DFT (r2SCAN) predicts that monoclinic Al5Cu2 (C2/c, monoclinic) has an ε′(633 nm) of -22 and an imaginary part of the dielectric function at 633 nm of 42. r2SCAN+rVV10 predicts that Ta(110) deposited on ZrOS(110) has a minimum atom–atom distance between film and substrate of 2.14 Å and an interfacial dipole shift of 0.787 eV. DFT (r2SCAN) predicts that trigonal Ta4Sr5O15 (P-3m1, trigonal) (remark: has imaginary modes; without LO-TO splitting) has a highest-frequency Γ mode without LO–TO splitting of 900 cm-1. DFT (r2SCAN) gives tetragonal Ga4AgIr3Sr2 (P-4m2, tetragonal) an electronic DOS at the Fermi energy of 0.44 per eV per atom.